First-principles data

At the vdW-DF level, ordered K0.5Li0.5BiO3 (R32) shows a unit-cell volume (hexagonal axes, 30 atoms) of 451.2 Å³.
According to TPSS, Hf2Zr3O10 (R-3m) has a unit-cell volume (hexagonal axes) of 493.5 Å³ and a number of atoms in the cell of 45.
According to r2SCAN+rVV10, Sc4C3 (I-43d) has a unit-cell volume of 370.4 Å³ and a number of formula units Z of 4.
At the PBE level, body-centered cubic sodium shows a unit-cell volume of 73.01 Å³ and a number of atoms in the cell of 2.
At the r²SCAN level, strontium hexahydroxocuprate(II) (P21/c) shows a unit-cell volume (30 atoms) of 284.4 Å³ and a volume per atom of 9.480 Å³.
At the r²SCAN level, Hf2PdAl3 (R-3m) shows a unit-cell volume (hexagonal axes) of 304.2 Å³ and a number of formula units Z of 3.
According to r2SCAN0, Ca3Cu2Hg2P4 (P-3m1) has a unit-cell volume (Z = 1) of 222.5 Å³ and a volume per atom of 20.23 Å³.
At the PBEsol level, Ga2ScInO6 (P1) shows a unit-cell volume (Z = 2) of 239.5 Å³.
According to r²SCAN, Ba2Ag2CoO2Se2 (I4/mmm) has a unit-cell volume of 360.9 Å³ and a number of atoms in the cell of 18.
At the r2SCAN+D3(BJ) level, CSe2 (Cmce) shows a unit-cell volume (12 atoms) of 346.4 Å³ and a volume per atom of 28.87 Å³.
At the PBEsol level, W2Ta (Fmmm) shows a unit-cell volume (12 atoms) of 194.8 Å³.
According to PBE, tetratin triphosphide (R-3m) has a unit-cell volume (hexagonal axes, 21 atoms) of 501.9 Å³.